Computed values

When tetragonal Cu₂InAlSe₄ (I4̄) is calculated with HSE06, the calculated density is 5.191 g/cm3, the average distance from each atom to its closest neighbor is 2.444 Å, the cell length a is 5.733 Å, the lattice parameter c is 11.38 Å and the average distance d_avg from Se to the 4 nearest atoms is 2.479 Å.
When electrons in the conduction band of triclinic ScPSe₂S₂ (P1̄) is calculated with r²SCAN + spin-orbit coupling, the Seebeck coefficient S at T = 600 K and doping concentration 1e+18 cm⁻³ is -629 μV/K, the Seebeck coefficient S at T = 600 K and doping concentration 1e+19 cm⁻³ is -431 μV/K, the Seebeck coefficient S at T = 600 K and doping concentration 1e+20 cm⁻³ is -236 μV/K and the Seebeck coefficient S at T = 600 K and doping concentration 1e+21 cm⁻³ is -69 μV/K.
We ran r²SCAN + spin-orbit coupling on triclinic C₂H₇ClN₄O₄S (P1̄) and found that its energy separation of the spin-split valence bands is 0.00 meV, its spin-splitting parameter α of the valence band is 0.00 eV Å, its conduction band spin-splitting energy is 0.00 meV and its k-linear conduction-band spin-splitting coefficient is 0.00 eV Å.
We ran PBEsol on triclinic CoRh₃As₄P₄ (P1) and found that its cell volume per atom is 15.6 Å³ per atom.
When rhombohedral InGa₅BSb₇ (R3m) is calculated with r²SCAN, the lowest optical phonon frequency at Γ (imaginary shown as negative) is 26.83 cm-1.
We ran PBEsol on monoclinic LiC₂N₂Br (C2/m) and found that its lowest optical phonon frequency at Γ (imaginary shown as negative) is -152.8 cm-1, its one-third of the trace of the high-frequency dielectric tensor is 3.119 and its n_∞ (orientational average) is 1.766.
We ran HSE06 + spin-orbit coupling on electrons in the conduction band of rhombohedral BaHf(BO₃)₂ (R3̄c) and found that its Seebeck coefficient S at T = 600 K and doping concentration 1e+18 cm⁻³ is -612 μV/K, its Seebeck coefficient S at T = 600 K and doping concentration 1e+19 cm⁻³ is -414 μV/K, its Seebeck coefficient S at T = 600 K and doping concentration 1e+20 cm⁻³ is -223 μV/K and its Seebeck coefficient S at T = 600 K and doping concentration 1e+21 cm⁻³ is -75 μV/K.
When La2PbSe (I41/amd) is calculated with HSE06, the calculated bandgap is 0.00 eV.
When tetragonal SrCuSi (I4₁md) is calculated with HSE06, the lowest optical phonon frequency at Γ (imaginary shown as negative) is 100.7 cm-1.
When Dy on Sn's site in Be2SnGeAs4 (I-4) (in the growth that favours it most) is calculated with r²SCAN with HSE06 band edges, the formation energy E_f of the defect with charge 0 for a Fermi level at the top of the valence band is 2.74 eV and the formation energy E_f of the defect with charge -1 for a Fermi level at the top of the valence band is 2.77 eV.
When Th2N2Se (P-3m1) (at 300 K) is calculated with r²SCAN, the phonon frequency below which 50% of the heat is carried is 74 cm-1 and the phonon frequency below which 90% of the heat is carried is 120 cm-1.
When monoclinic NaSrCaGeN₃ (C2/m) (gap: G0W0, wavelength: 193, period: 100, width: 30, height: 150) is calculated with r²SCAN with the gap of G₀W₀@r²SCAN, with independent particles, the film RI at 193 nm is 2.32 and the extinction coefficient κ of the film at a wavelength of 193 nm is 1.20.
When NdMgNi4H4 (Pmn21) is calculated with r²SCAN, the cell volume per atom is 10.0 Å³ per atom.
When tetragonal Sc₂VAsO₈ (I4̄) (+1% uniaxial strain along [001]) is calculated with HSE06, the cell volume per atom is 10.4 Å³ per atom.
When tetragonal CaY₄Te₅ (I4/m) is calculated with r²SCAN+rVV10 (remark: metallic, and in good metals electrons carry most of the heat), the ratio of bulk modulus to shear modulus is 2.17, the longitudinal speed of sound is 4.17 km/s, the v_t is 2.23 km/s, the average speed of sound is 2.49 km/s, the θ_D is 240 K and the κ_min is 0.50 W/m-K.
We ran r²SCAN on tetragonal BaMg₂PtZn (I4mm) and found that its Pt–Zn nearest-neighbor distance is 2.62 Å, its Mg–Pt nearest-neighbor distance is 2.73 Å and its Ba–Zn nearest-neighbor distance is 3.42 Å.